SevenNet-l3i5 (machine-learned potential) run on Ni4AuGa3 [P4/mmm] finished: E_f = -0.29 eV per atom
r²SCAN run on TiHfCN [R3m, #160] finished: E_f = -1.50 eV per atom